Crystal & Space group & Method & Result \\
\hline
PuSrCl6 & R-3 & r²SCAN+rVV10 & Pu local moment 3.86 Bohr magnetons \\
Pu2RbF8 & C2/m & r²SCAN+U & Pu local moment 4.02 Bohr magnetons \\
GdZn3 & Cmcm & r2SCAN meta-GGA & Gd local moment 7.18 Bohr magnetons \\
GaCuCo2Sc4 & R-3m & r2SCAN meta-GGA & Co local moment 1.52 Bohr magnetons; Cu local moment -0.04 Bohr magnetons; Ga local moment 0.03 Bohr magnetons \\